MPB, on r²SCAN+rVV10 with the gap of HSE06 predicts that Be7 Mg1 Te8 in P213 has a shortest wavelength with anomalous dispersion in a waveguide of 633 nm.